When a vacancy on the oxygen sublattice in YOF (Pnma, orthorhombic) is calculated with r²SCAN with HSE06 band edges, the (2+/+) double donor level above the valence band is 3.61 eV, the (2+/+) double donor level below the conduction band is 3.04 eV, the (+/0) donor level above the valence band is 4.40 eV, the (+/0) donor level below the conduction band is 2.25 eV, the (0/-) acceptor level above the valence band is 5.98 eV and the (0/-) acceptor level below the conduction band is 0.67 eV.